First-principles data

Calculations on Hf6GaBi2 [P-62m] with PET-OMAD-S (machine-learned potential) yield a cell volume of 193.1 Å³ and a number of atoms in the cell of 9.
Calculations on tetragonal Ca7Sb3O2 [#139] with r2SCAN meta-GGA yield a unit cell volume (Z = 2) of 581.6 Å³.
With r2SCAN meta-GGA, we obtain for monoclinic Sc4BiPTe2 [#10] a unit cell volume of 193.7 Å³ and a number of formula units Z of 1.
Calculations on tetragonal HgInGa4Se8 [#111] with BLYP (remark: doubtful: it relaxed to a cell whose proportions differ from the given one's by over 8%) yield a cell volume V (14 atoms) of 423.0 Å³.
With GGA-PBEsol, we obtain for Ag4Hf2Se5S [Pm] a unit-cell volume of 295.0 Å³, a number of formula units Z of 1 and a volume per atom of 24.58 Å³.
Calculations on AgInTe2 [R3m] with PET-OMat-S (machine-learned potential) yield a volume of the unit cell (hexagonal axes) of 423.7 Å³, a number of atoms in the cell of 12 and a volume per atom of 35.31 Å³.
Calculations on C12H11Br2NO2 [P-1] with r2SCAN+rVV10 yield a volume of the unit cell (56 atoms) of 585.8 Å³.
With GGA-PBEsol, we obtain for In3GaSe4 [I-42m] a volume of the conventional unit cell of 408.8 Å³, a number of formula units Z of 2 and a volume per atom of 25.55 Å³.
Calculations on hexagonal RbPbYF6 [#174] with r2SCAN meta-GGA yield a unit-cell volume of 133.5 Å³ and a number of atoms in the cell of 9.
Calculations on WB [P-6m2] with DFT-LDA yield a volume of the unit cell (2 atoms) of 22.10 Å³ and a volume per atom of 11.05 Å³.
Calculations on trigonal BGa2As2Sb [#156] with WC yield a unit cell volume (Z = 1) of 126.6 Å³.
With r2SCAN meta-GGA, we obtain for cubic Cu4Pd12S7 [#217] a volume of the conventional unit cell of 700.6 Å³ and a number of formula units Z of 2.
Calculations on monoclinic Ni9O8F2 [#12] with r2SCAN+U yield a unit cell volume (38 atoms) of 367.8 Å³.
With PET-MAD-S 1.6 (machine-learned potential), we obtain for CrB-type niobium monoboride a volume of the unit cell (8 atoms) of 91.81 Å³.
With GGA-PBEsol, we obtain for monoclinic Ca3MgPBiI2 [#6] a unit cell volume of 247.0 Å³ and a number of atoms in the cell of 8.
With PET-OMat-S (machine-learned potential), we obtain for tetragonal SnBi2Se4 [#119] a volume of the conventional unit cell (Z = 2) of 419.8 Å³.
Calculations on BaSiF6 [R-3m] with DFT-LDA yield a conventional cell volume (hexagonal axes) of 296.0 Å³ and a number of formula units Z of 3.
With rigid-ion Morse (force field), we obtain for SiGeO4 [P21] a unit cell volume of 425.3 Å³ and a number of atoms in the cell of 24.
Calculations on hexagonal CuFeRh2O5 [#187] with r2SCANh yield a unit cell volume (Z = 1) of 100.5 Å³.
Calculations on Ba(BF4)2 [Fddd] with r2SCAN meta-GGA yield a volume of the unit cell of 1241 Å³ and a number of atoms in the cell of 88.
Calculations on orthorhombic LiInTeCl2 [#31] with r2SCAN meta-GGA yield a volume of the conventional unit cell (10 atoms) of 294.2 Å³ and a volume per atom of 29.42 Å³.
Calculations on cubic YLaAgCu [#216] with DFT-LDA yield a conventional cell volume of 360.5 Å³ and a number of formula units Z of 4.
With DFT-LDA, we obtain for trigonal SnGe5C2 [#156] a unit cell volume of 153.2 Å³ and a number of formula units Z of 1.
Calculations on tetragonal SrPdMnGe2 [#119] with GGA-PBEsol yield a cell volume (Z = 2) of 190.3 Å³.